Calculated properties

monoclinic CoNi2Pt2 in C2/m | r²SCAN+rVV10 | cell volume V 125.8 Å³ | number of formula units Z 2 | volume per atom 12.58 Å³
AgCdInS3 in Cm | PET-OMat-S (machine-learned potential) | unit cell volume 307.0 Å³ | number of atoms in the cell 12 | volume per atom 25.59 Å³
Ba5Bi2OSe in P4/mmm | DFT (PBEsol) | cell volume V 329.7 Å³ | number of atoms in the cell 9
Ca4Cd3Ag in Im-3m | HSE06 hybrid DFT | volume of the unit cell 450.8 Å³ | number of atoms in the cell 16
ZnSnBi2 in R3m | PET-MAD-S 1.6 (machine-learned potential) | unit cell volume (hexagonal axes, Z = 3) 415.7 Å³ | volume per atom 34.64 Å³
trigonal HfO9Pb3Zr2 in P3m1 | DFT (PBEsol) | cell volume (15 atoms) 216.4 Å³ | volume per atom 14.43 Å³
CuAu-ordered GaInSb2 | DFT-LDA | unit-cell volume 122.8 Å³ | number of formula units Z 1 | volume per atom 30.71 Å³
defect chalcopyrite HgGa2Se4 in I-4 | DFT-LDA | unit-cell volume (Z = 2) 340.6 Å³
Mo3MnAl2C2 in Cm | r2SCAN meta-GGA | unit-cell volume (Z = 2) 204.3 Å³
tetragonal As3GaIn2 in I-4m2 | MACE-MPA-0+D3(BJ) (machine-learned potential) | unit cell volume 321.7 Å³ | number of atoms in the cell 12 | volume per atom 26.81 Å³
tetragonal NbSe2 in P42/mnm | HSE06 hybrid DFT | volume of the unit cell 138.4 Å³ | number of formula units Z 2 | volume per atom 23.06 Å³
orthorhombic Co5GePdSi5 in Pmm2 | DFT (PBEsol) | volume of the unit cell (Z = 1) 139.8 Å³
NaInTe2 in I4/mcm | DFT (PBEsol) | conventional cell volume 481.2 Å³ | number of atoms in the cell 16 | volume per atom 30.07 Å³
CoGe2 in I4/mcm | r2SCAN meta-GGA | volume of the conventional unit cell (Z = 4) 164.0 Å³
orthorhombic La2OTe2 in Ibam | r2SCAN meta-GGA | volume of the conventional unit cell 569.9 Å³ | number of formula units Z 4 | volume per atom 28.49 Å³
rhombohedral C2NbTi in R-3m | r2SCAN meta-GGA | conventional cell volume (hexagonal axes) 128.5 Å³ | number of formula units Z 3